First-principles data

According to r²SCAN+rVV10, C4H14MoN2S4 [P-1] has an energy above the ground-state hull of 60 meV atom⁻¹, a cohesive energy per atom of 3.96 eV/atom and a density of 1.80 g/cc.
According to r2SCAN, KInSi2O6 [C2/c] has a mh* (∥ c) of 2.5 m₀, an effective mass of holes in the b direction of 8.7 m₀ and a mh* normal to the bc plane of 28 m₀.
According to r²SCAN+SOC, Cu2HgSiTe3S [Cm] (remark: The undoped crystal's own electrons and holes change the coefficient by 10 μV/K or more up to 10¹⁸ per cm³ at 300 K, up to 10¹⁹ at 600 K and up to 10²⁰ at 900 K, and the second set's often at heavier doping and lower temperature too. Those values, of which some even have their sign reversed, hang on the gap, and on giving electrons and holes the same relaxation time. r2SCAN usually makes a gap too narrow. HSE06 gives these bands a gap of 0.70 eV) has an undoped Seebeck coefficient at room temperature of -85 μV K⁻¹, an undoped Seebeck coefficient at 600 K of -75 μV K⁻¹ and an undoped Seebeck coefficient at 900 K of -74 μV K⁻¹.
At the r2SCAN level, intermetallic Sr2Cu3Ga5 [P-4m2] shows an average Bader volume of Sr of 18.5 Å3, an average Bader volume of Cu of 17.6 Å3 and an average Bader volume of Ga of 20.7 Å3.
At the r2SCAN level, Au2Si3Bi [P-1] shows a mean atomic volume of 22.2 Å3/atom.
At the PBEsol level, YBaCuFeO5 [P4mm] (under uniaxial strain of -1% in the [001] direction) (remark: not the ground state) shows a frequency of the lowest Γ-point optical mode (negative values denote imaginary frequencies) of 88.84 cm^-1.
According to r2SCAN, YbTcIrSi2 [I-4m2] has a formation energy from the elements of -0.88 eV/atom.
At the r²SCAN+rVV10 level, RaSr2Se3 (radium strontium selenide) [P-3m1] shows an energy above the ground-state hull of 21 meV atom⁻¹, a cohesive energy per atom of 4.60 eV/atom, a density of 5.31 g/cc and a SOC-corrected formation energy of -2.321 eV/atom.
According to r2SCAN, intermetallic AgCd [Pm-3m] has an interband imaginary permittivity ε″ at 3 eV of 9.9 and an interband imaginary permittivity ε″ at 5 eV of 2.1.
According to r²SCAN+SOC, electrons in BiInWO6 (bismuth indium tungsten oxide) [P-31c] has a maximum S²σ/τ at room temperature of 9.9 ×10¹⁰ W/(m K² s), a maximum S²σ/τ at 600 K of 25 ×10¹⁰ W/(m K² s) and a maximum S²σ/τ at 900 K of 36 ×10¹⁰ W/(m K² s).
According to r²SCAN+rVV10, Na3Sr2NpS6 (sodium strontium neptunium sulfide) [C2/m] has a formation energy from the elements of -1.82 eV/atom.
According to r2SCAN, BaCaIr2N2 (barium calcium iridium nitride) [P-4m2] has a calculated Eg^SOC of 0.00 eV.
At the r²SCAN+rVV10 level, NaZnAsS3 [P21/m] shows a shortest As–S bond length of 2.23 Å, a shortest Zn–S bond length of 2.32 Å and a shortest Na–S bond length of 2.78 Å.
At the r²SCAN+SOC level, holes in chalcopyrite In0.5Al0.5As shows a S at carrier concentration 1e+18 cm⁻³ and T = 900 K of 663 μV K⁻¹, a S at carrier concentration 1e+19 cm⁻³ and T = 900 K of 466 μV K⁻¹, a S at carrier concentration 1e+20 cm⁻³ and T = 900 K of 276 μV K⁻¹ and a S at carrier concentration 1e+21 cm⁻³ and T = 900 K of 126 μV K⁻¹.
According to r2SCAN, RuSeS [Pmn21] has a ⟨q_Bader⟩(Ru) of 0.55 e, a ⟨q_Bader⟩(Se) of -0.12 e and a ⟨q_Bader⟩(S) of -0.44 e.
At the r2SCAN level, a (110) slab of intermetallic BaMg4Sn2 [P42/mnm] (terminated by 2 Mg over Mg2Sn) shows an E_vac − EF of 3.47 eV.
At the r²SCAN+D3(BJ) level, a sheet of TaW4S8Se2 [Cm] (2L) shows a cleavage energy Ecl of 0.49 J m-2.
At the HSE06 level, intermetallic TiFeCo2 [Fm-3m] shows a calculated band gap Eg of 0.00 eV.
According to r²SCAN, with independent particles, Sc4Ir7As6 (scandium iridium arsenide) [Im-3m] has an extinction coefficient k of the film at 365 nm of 2.87 and a thin-film refractive index (n) at λ = 365 nm of 3.64.
At the r2SCAN level, substitutional S on the As site paired with substitutional B on the Ga site in GaAs (gallium arsenide) shows a pairing energy (positive if bound) for (B(Ga)–S(As))^• from B(Ga)^× + S(As)^• of -0.33 eV.
According to r2SCAN, intermetallic MgPt2Al [P4/mmm] has a bulk elastic modulus of 160 GPa.
At the HSE06+SOC level, electrons in Sc2S3 (scandium sulfide) [Fddd] shows a S at carrier concentration 1e+18 cm⁻³ and T = 900 K of -658 μV K⁻¹, a S at carrier concentration 1e+19 cm⁻³ and T = 900 K of -460 μV K⁻¹, a S at carrier concentration 1e+20 cm⁻³ and T = 900 K of -265 μV K⁻¹ and a S at carrier concentration 1e+21 cm⁻³ and T = 900 K of -95 μV K⁻¹.
At the r2SCAN level, Cu2ZnSnSe3S [Cm] shows an electronic density of states N(EF) with SO coupling of 0.001 per eV per atom.
At the r2SCAN level, the (101) surface of BaCuO2 [P4/mmm] shows a surface energy γ of 0.75 J m-2.
According to r²SCAN+rVV10 with HSE06 band edges, substitutional Pr on the Zn site in ordered Mg0.5Zn0.5Se [Pmn21] (growth conditions giving the lowest defect formation energy) has a formation energy ΔEf with the Fermi level at the center of the bandgap of 1.13 eV.
At the r²SCAN+rVV10 level, Ni2P2Se3S3 [P1] shows a conduction-band effective mass of 2.90 m₀.
At the PBEsol level, CaHfSi2O7 [C2] shows a formation energy from the elements of -3.17 eV/atom.
At the r2SCAN level, intermetallic Ba3Pt8Zn [R3m] shows an unscreened free-carrier plasma energy ħω_p of 3.56 eV, a minimum unscreened plasma energy over polarizations of 3.48 eV, a lowest bulk plasmon energy of 11.68 eV, a solar-weighted absorptance of an optically thick sample of 46 %, a visible light transmittance of a 10 nm film of 22 % and a bandwidth of hyperbolic dispersion of 0.00 eV.
At the r2SCAN level, Y3ZnIn2 [P4/mmm] shows an unscreened free-carrier plasma energy ħω_p of 3.21 eV, a minimum unscreened plasma energy over polarizations of 2.52 eV, a lowest bulk plasmon energy of 12.57 eV, a localized surface plasmon resonance quality factor −ε1/ε2 at 633 nm of 0.00, a solar-weighted absorptance of an optically thick sample of 43 % and a visible light transmittance of a 10 nm film of 19 %.
According to r2SCAN, LaYGa2O6 (lanthanum yttrium gallium oxide) [Pmc21] (600 K) has an a-axis phonon thermal conductivity κph of 2.7 W m⁻¹ K⁻¹, a phonon thermal conductivity along b of 2.9 W m⁻¹ K⁻¹ and a c-axis phonon thermal conductivity kph of 2.7 W m⁻¹ K⁻¹.
At the HSE06 level, KNaNpCl6 (potassium sodium neptunium chloride) [Cm] shows a calculated band gap Eg of 3.60 eV.
According to r²SCAN+rVV10, K3CuS2 (potassium copper sulfide) [R-3c] has a formation energy from the elements of -1.08 eV/atom.